According to r2SCAN meta-GGA, AsCuNiS2 in Cmc21 has an imaginary dielectric function ε2 (interband only) at 0.5 eV of 34, an imaginary dielectric function ε2 (interband only) at 0.75 eV of 32, an imaginary dielectric function ε2 (interband only) at 1 eV of 24, an imaginary dielectric function ε2 (interband only) at 1.25 eV of 24, an imaginary dielectric function ε2 (interband only) at 1.5 eV of 18 and an imaginary dielectric function ε2 (interband only) at 2 eV of 16.
At the r2SCAN meta-GGA level, Pa7Tl in Fm-3m shows an imaginary dielectric function ε2 (interband only) at 3 eV of 18 and an imaginary dielectric function ε2 (interband only) at 5 eV of 13.
According to r2SCAN meta-GGA, Pd5ZnSi in P4/mmm has an imaginary dielectric function ε2 (interband only) at 0.5 eV of 34, an imaginary dielectric function ε2 (interband only) at 0.75 eV of 24, an imaginary dielectric function ε2 (interband only) at 1 eV of 21, an imaginary dielectric function ε2 (interband only) at 1.25 eV of 19, an imaginary dielectric function ε2 (interband only) at 1.5 eV of 20 and an imaginary dielectric function ε2 (interband only) at 2 eV of 20.
At the r2SCAN meta-GGA level, Al5Ru6Zn in Immm shows an imaginary dielectric function ε2 (interband only) at 3 eV of 11 and an imaginary dielectric function ε2 (interband only) at 5 eV of 5.4.
According to r2SCAN meta-GGA, copper (Cu) in P6/mmm has an imaginary dielectric function ε2 (interband only) at 3 eV of 6.6 and an imaginary dielectric function ε2 (interband only) at 5 eV of 6.4.
At the r2SCAN meta-GGA level, La4Ru2Zn3 in C2/m shows an imaginary dielectric function ε2 (interband only) at 3 eV of 15 and an imaginary dielectric function ε2 (interband only) at 5 eV of 6.3.
At the r²SCAN+rVV10 level, BaCuGaSr in R3m shows an imaginary dielectric function ε2 (interband only) at 3 eV of 2.9 and an imaginary dielectric function ε2 (interband only) at 5 eV of 3.0.
At the r2SCAN meta-GGA level, BPTa2 in P63/mmc shows an imaginary dielectric function ε2 (interband only) at 0.5 eV of 39, an imaginary dielectric function ε2 (interband only) at 0.75 eV of 38, an imaginary dielectric function ε2 (interband only) at 1 eV of 32, an imaginary dielectric function ε2 (interband only) at 1.25 eV of 30, an imaginary dielectric function ε2 (interband only) at 1.5 eV of 26 and an imaginary dielectric function ε2 (interband only) at 2 eV of 19.
According to r2SCAN meta-GGA, Au3Pt2 in R-3m has an imaginary dielectric function ε2 (interband only) at 3 eV of 9.3 and an imaginary dielectric function ε2 (interband only) at 5 eV of 5.1.
According to r2SCAN meta-GGA, Ti2Ni3Rh3 in Pmmm has an imaginary dielectric function ε2 (interband only) at 3 eV of 26 and an imaginary dielectric function ε2 (interband only) at 5 eV of 7.4.
According to r2SCAN meta-GGA, CoGe2Hf2 in C2/m has an imaginary dielectric function ε2 (interband only) at 0.5 eV of 38, an imaginary dielectric function ε2 (interband only) at 0.75 eV of 38, an imaginary dielectric function ε2 (interband only) at 1 eV of 33, an imaginary dielectric function ε2 (interband only) at 1.25 eV of 20, an imaginary dielectric function ε2 (interband only) at 1.5 eV of 20 and an imaginary dielectric function ε2 (interband only) at 2 eV of 21.
At the r2SCAN meta-GGA level, Nb3CSb in Cmcm shows an imaginary dielectric function ε2 (interband only) at 0.5 eV of 70, an imaginary dielectric function ε2 (interband only) at 0.75 eV of 52, an imaginary dielectric function ε2 (interband only) at 1 eV of 40, an imaginary dielectric function ε2 (interband only) at 1.25 eV of 34, an imaginary dielectric function ε2 (interband only) at 1.5 eV of 27 and an imaginary dielectric function ε2 (interband only) at 2 eV of 20.